DFT results

formula & symmetry & system & functional & remark & result \\
\hline
Lu2SSe2 & Immm & under uniaxial strain of -1% in the [001] direction & PBEsol & - & electron effective mass 0.32 m_e \\
CdPb3Se2Te2 & R3m & - & PET-MAD-S 1.6 (machine-learned potential) & - & modulus of rigidity (Hill average) 16.35 GPa; modulus of elasticity (Hill average) 43.58 GPa; elastic stiffness c11 63.38 GPa; elastic stiffness c12 36.14 GPa; elastic stiffness c13 33.63 GPa; elastic stiffness c33 58.30 GPa \\
YTeO3(NO3) & Cmce & - & r2SCAN+rVV10 & - & E_hull 20 meV atom⁻¹; E_coh 4.90 eV/atom; calculated density 4.23 g/cm^3; formation energy E_f calculated with spin–orbit coupling (SOC) -1.702 eV/atom \\
Hf2Si & Pnma & (111) surface & r²SCAN & - & WF 4.2 eV \\
LaNi6Sn6 & Immm & - & r²SCAN & - & DOS at EF with SOC 0.47 per eV per atom \\
(210) Ba2ZrTiO6 surface & Fm-3m & terminated by half a layer of Ba2O2 over ZrTiO4, from the bulk band edges & r²SCAN & - & CBM depth below vacuum 3.0 eV \\
AgBiAuSe3 & P21/m & - & r2SCAN+rVV10 & - & 4d orbital population per Ag atom (occupied states) 9.7; normalized first moment of the occupied Ag 4d projected density of states about EF -3.89 eV; 6s orbital population per Bi atom (occupied states) 1.9; normalized first moment of the occupied Bi 6s projected density of states about EF -10.53 eV; 6p orbital population per Bi atom (occupied states) 2.4; 5d orbital population per Au atom (occupied states) 9.5 \\
InGa3S6 & P31 & - & r2SCAN+rVV10 & - & net magnetization 0.0 μB/atom \\
CaCu2Si2 & I4/mmm & - & r2SCAN + spin-orbit coupling & The undoped crystal's own electrons and holes change the coefficient by 10 μV/K or more up to 10²¹ per cm³ at 300 K, up to 10²¹ at 600 K and up to 10²¹ at 900 K, and the second set's often at heavier doping and lower temperature too. Those values hang on the overlap, and on giving electrons and holes the same relaxation time. r2SCAN can close a real gap & Seebeck coefficient along a at zero doping and T = 300 K 0 μV K⁻¹; Seebeck coefficient along a at zero doping and T = 600 K 0 μV K⁻¹; Seebeck coefficient along a at zero doping and T = 900 K 0 μV K⁻¹; Seebeck coefficient along c at zero doping and T = 300 K 4 μV K⁻¹; Seebeck coefficient along c at zero doping and T = 600 K 7 μV K⁻¹; Seebeck coefficient along c at zero doping and T = 900 K 10 μV K⁻¹ \\
Ga(111)/Ni3Sn4(20-1) interface & - & - & r2SCAN+rVV10 & - & work per unit area to separate the interface into two free surfaces 2.08 J m-2; shortest interatomic distance across the interface 2.35 Å; work function difference (Ga minus Ni3Sn4) -0.243 eV \\
BaAg2BiS4 & I-42m & - & r2SCAN+rVV10 & - & volume per atom 25 Å³ per atom \\
LaHPo & P-6m2 & magnesium at the lanthanum position & r2SCAN with HSE06 band edges & - & (+/−) thermodynamic transition level above the valence band edge 1.12 eV; (+/−) thermodynamic transition level below the conduction band edge 1.12 eV \\
zinc-blende BAs & - & migration of the palladium interstitial, net charge 0 & HSE06 & - & migration barrier in all three dimensions 1.09 eV \\
HfAuZn11 & C2/m & - & r²SCAN & - & Vzz(Hf) -3.20 ×10²¹ V/m²; absolute value of the nuclear quadrupole coupling constant of hafnium 261 MHz; highest zero-field quadrupole resonance frequency of the Hf nuclei 54.1 MHz \\
Bi2Ge2O7 & C2/m & conduction electrons & r2SCAN + spin-orbit coupling & - & Seebeck coefficient at 300 K and a carrier concentration of 1e+18 cm⁻³ -425 μV K⁻¹; Seebeck coefficient at 300 K and a carrier concentration of 1e+19 cm⁻³ -233 μV K⁻¹; Seebeck coefficient at 300 K and a carrier concentration of 1e+20 cm⁻³ -80 μV K⁻¹; Seebeck coefficient at 300 K and a carrier concentration of 1e+21 cm⁻³ -20 μV K⁻¹ \\
La2InGaO6 & P21/c & - & r²SCAN & - & root-mean-square displacement of La along one axis at 298 K 0.073 Å; root-mean-square displacement of In along one axis at 298 K 0.062 Å; root-mean-square displacement of Ga along one axis at 298 K 0.063 Å; root-mean-square displacement of O along one axis at 298 K 0.085 Å \\
(011) CrNb(P2O7)2 surface & P1 & - & r2SCAN+U & - & specific surface energy 0.9 J m-2 \\
Hf3Ge(100)/SrBi2Ta2O9(100) & - & - & r2SCAN+rVV10 with HSE06 band edges & this method failed a lab check: a barrier's change between two metals on one substrate & Schottky barrier to the conduction band 0.33 eV; Schottky barrier to the valence band 3.40 eV \\
YSc2Zn & Immm & - & r²SCAN & - & intensity reflection coefficient at 450 nm 50 %; intensity reflection coefficient at 550 nm 51 %; intensity reflection coefficient at 633 nm 48 %; intensity reflection coefficient at 650 nm 49 % \\
BaAuO2 & C2/m & - & an optimally tuned hybrid (PBE-based) & - & tuned percentage of short-range HF exchange 21.4 %; position variance ⟨r²⟩ − ⟨r⟩² of the tuning Wannier function 1.49 Å² \\
CaCuAl & P4/nmm & - & PET-MAD-S 1.6 (machine-learned potential) & - & minimum optical phonon frequency ω_min at the Γ point (imaginary modes negative) 127.7 cm⁻¹ \\
TbWB4 & Pbam & - & r²SCAN & 4f moments left out & net magnetization 0.0 μB/atom \\
(010) YRhO3 surface & Pnma & terminated by half a layer of Rh over O & r²SCAN & - & displacement of surface rhodium atoms away from the middle of the slab -0.24 Å \\
SrNi2(PO4)2 & P-1 & T = 600 K & r2SCAN+U & - & a-axis lattice thermal conductivity 1.7 W/m·K; lattice thermal conductivity along the b axis 1.3 W/m·K; c-axis phonon thermal conductivity kph 1.3 W/m·K \\
Heusler Co2NbSn & - & - & r²SCAN & - & absorption cross section per particle volume (C_abs/V) for a small sphere immersed in water, 400 to 700 nm 6.8 μm²/μm³; absorption cross section per particle volume (C_abs/V) for a small sphere immersed in water, 700 to 1350 nm 2.5 μm²/μm³ \\
Rh4Zn3Sb & I4/mmm & lead at the antimony position, 1 in every 4 substituted & r²SCAN & - & unit-cell edge length a 4.332 Å; lattice parameter c 12.11 Å; ⟨dNN⟩ (dopant site, 8-fold coordination) 2.704 Å; volumetric strain based on volume per atom 0.629 % \\
La3(SeO3)4F & P63mc & - & r²SCAN & - & E_hull 0.0 meV atom⁻¹; E_coh 5.06 eV/atom; calculated density 4.28 g/cm^3 \\
K2HgO2 & I4/mmm & - & r²SCAN & - & root-mean-square displacement of K along one axis at 0 K 0.060 Å; root-mean-square displacement of Hg along one axis at 0 K 0.039 Å; root-mean-square displacement of O along one axis at 0 K 0.068 Å \\
BaMg(CO3)2 & R-3c & barium interstitial & r2SCAN with HSE06 band edges & further charges may be stable & (2+/+) thermodynamic transition level above the valence band edge 4.07 eV; (2+/+) thermodynamic transition level below the conduction band edge 2.21 eV \\
Ta3Ni & Pm-3n & - & SOGGA & - & minimum optical phonon frequency ω_min at the Γ point (imaginary modes negative) 92.97 cm⁻¹ \\
Sr3B2N4 & Pm-3m & - & r²SCAN & - & pressure derivative of the highest mode frequency 11.6 cm-1/GPa; mode Grüneisen parameter of the highest-frequency phonon 0.51; lowest mode Grüneisen parameter γi, excluding modes below 50 cm-1 -0.06; volumetric elastic modulus 77 GPa \\
AgPaSiO5 & C2/c & - & r²SCAN & - & hole effective mass along a* 4.2 m_e; hole eff. mass (c direction) 4.9 m_e; m*h,b 19 m_e \\